Rb₃TlCl₄ (#139) by r²SCAN+SOC -> mh* (harmonic average over directions) 0.690 m₀
amorphous silicon aluminum strontium oxide (Al/(Si+Al+Sr) = 0.32, Sr/(Si+Al+Sr) = 0.12) by a learned potential -> density 2.665 g/cm^3, atomic density 69.973 atoms/nm³, average coordination number of the cations 4.409
InTa₃O₉ (#11) by r2SCAN (remark: has imaginary modes) -> most negative phonon frequency -36 1/cm, maximum phonon frequency 967 1/cm
Au2ZnGeTe2Se2 (P1) by B3LYP -> computed smallest direct gap 2.304 eV
In₂GaAsSb₂ (#115), 8 GPa by PET-MAD-S 1.6 (machine-learned potential) (remark: without LO-TO splitting) -> highest Γ-point phonon frequency 253 1/cm
InAlS₃ (#12) by rVV10 -> electron effective mass m* 0.22 m₀
Sr₆MgIn₅ (#71) by r2SCAN -> elastic stiffness C11 60.6 GPa, elastic stiffness C12 24.6 GPa, elastic stiffness C22 39.1 GPa, elastic stiffness C23 24.3 GPa, elastic stiffness C33 60.5 GPa
AgNiF₄ (#65) by r²SCAN+U -> EFG tensor eigenvalue Vzz for Ag 20.9 ×10²¹ V/m², Ag quadrupolar asymmetry parameter ηQ 0.02, EFG tensor eigenvalue Vzz for Ni -6.03 ×10²¹ V/m², Ni quadrupolar asymmetry parameter ηQ 0.15, abs(CQ) for Ni 23.6 MHz, frequency of the uppermost Ni NQR line 11.9 MHz
a-HfO₂–largely disordered Ti₃Sc interface, with 4.5 interfacial O atoms per nm² by r2SCAN (remark: a learned potential made the glass) -> work function of the separated electrode 3.315 eV
Sr₅As₂OSe (#36) by r²SCAN+rVV10 -> number of electrons in occupied 4s states per As atom 1.8, As 4s-band center vs. VBM (occupied states) -9.18 eV, number of electrons in occupied 4p states per As atom 5.0, As 4p-band center vs. VBM (occupied states) -1.09 eV, number of electrons in occupied 2p states per O atom 5.4, O 2p-band center vs. VBM (occupied states) -3.06 eV
Pb₄SeBr₆ (#44) by r²SCAN+rVV10 shifted to the HSE06 gap -> n (E ∥ a, λ = 589 nm) 2.72, RI at 589 nm (along b) 2.65, refractive index at 589 nm for light polarized along c 2.69
Mg3Ga3Sn (Cmmm) by r2SCAN -> average net Bader charge per Mg atom 1.53 e, average net Bader charge per Ga atom -1.01 e, average net Bader charge per Sn atom -1.54 e
BaAuBi₃ (#31) by r²SCAN+rVV10 -> atomic volume 32.3 Å3/atom
full-Heusler TiRu₂Ge, shear strain of +1.8% between the [110] and [001] directions by HSE06 -> min. optical phonon freq. at Γ (imag. as negative) 203.9 1/cm
Nb₅VMn₄ (#123) by r2SCAN -> niobium 4d density of states at the Fermi energy per eV per niobium atom 0.27, vanadium 3d density of states at the Fermi energy per eV per vanadium atom 1.00, manganese 3d density of states at the Fermi energy per eV per manganese atom 0.38
Pt₂P (#4), nonmagnetic calculation by r2SCAN -> density 14.35 g/cm^3, cohesive energy of the solid 5.31 eV/atom, N(EF) 0.291 per eV per atom
Cu₈O₇ (#8), temp. 300 K by r2SCAN -> lattice thermal conductivity 9.2 W/m-K, isotope-pure lattice thermal conductivity (LTC) 9.3 W/m-K, lattice thermal conductivity at a grain size of 100 nm 6.1 W/m-K, thermal diffusivity due to phonons 3.1 mm²/s, CV per unit volume 2.99 MJ/(m³ K), anharmonic phonon linewidth as a percentage of phonon frequency (weighted by heat capacity) 2.0
magnesium sitting on gallium or indium sites where the In₀.₅Ga₀.₅P layer meets the underlying GaAs(001), sheet concentration of 1.56×10¹⁴ atoms/cm² by HSE06 -> site energy when replacing gallium in the interior of GaAs, with the main interface site taken as zero 0.17 eV, substitutional impurity energy on the gallium site in the second atomic plane of GaAs, referenced to the principal interface site 0.12 eV, ΔE vs. main interface site (Ga site, In₀.₅Ga₀.₅P atomic layer 1) 0.00 eV, site energy when replacing gallium in the interior of In₀.₅Ga₀.₅P, with the main interface site taken as zero 0.16 eV
BaCa3Zn3 (R-3m) by r2SCAN -> atomic volume 31.1 Å3/atom
Ag₄WO₅ (#87), (001) biaxial strain, ε∥ = +2%, ε⊥ = 0 by LDA -> computed E_gap 0.00 eV
Ba₂Pt₄CuSn₃ (#115) by r2SCAN -> D(EF) with spin-orbit interaction 0.52 per eV per atom
tausonite (SrTiO₃), Sr diffusion via vacancies, ion charge: 2, path: the easiest by r²SCAN on a learned potential's paths -> migration energy 3.97 eV
Ti₃TaC₄ (#221) by r2SCAN -> density 7.43 g/cm^3, energy above the lowest-energy combination of other phases 0 meV per atom, cohesive energy of the solid 7.52 eV/atom, N(EF) 0.21 per eV per atom
PbAlTeO₆ (#163) by r2SCAN -> atomic volume 12.4 Å3/atom
wurtzite GaN, negative charge carriers (e⁻) by HSE06 + SOC -> peak relaxation-time-normalized power factor at 300 K 1.8 ×10¹⁰ W/(m K² s), peak relaxation-time-normalized power factor at 600 K 5.1 ×10¹⁰ W/(m K² s), peak relaxation-time-normalized power factor at 900 K 9.2 ×10¹⁰ W/(m K² s)
CsLiCuAgBr4 (C2) by EV93 -> electron effective mass m* 0.58 m₀
MgTi₂B₆(0001) surface (#191) by r2SCAN -> surface energy σ 1.80 J m-2
bixbyite In₂O₃ (#206), H interstitial defect next to C substituting for O by HSE06 (remark: the host may rearrange around C_O–H_i(+3)) -> pairing energy for (C_O–Hᵢ) (q = +3) from C_O (q = +2) + Hᵢ (q = +1) (positive if bound) 0.03 eV
CaCuAs (P-6m2) by PET-OMAD-S (machine-learned potential) -> GH 39.44 GPa, isotropic Young's modulus in the Voigt–Reuss–Hill (VRH) scheme 98.60 GPa, elastic modulus C11 159.0 GPa, elastic modulus C12 53.40 GPa, elastic modulus C13 26.60 GPa, elastic modulus C33 91.13 GPa
Rb₂PtAs₂ (#63) by r²SCAN+rVV10 -> electron effective mass along [100] 0.26 m₀, c-axis electron effective mass 1.4 m₀, b-axis electron effective mass 4.3 m₀
Ca₈Au₂In (#12) by r2SCAN (remark: elastically unstable) -> density 3.87 g/cm^3
PtAu2 (I4/mmm) by EAM (force field) -> atomic volume 16.4 Å3/atom